Simulation summary

According to r²SCAN+U, VNi4Mg13O18 [C2, No. 5] has a net moment of 0.00 μB/formula unit.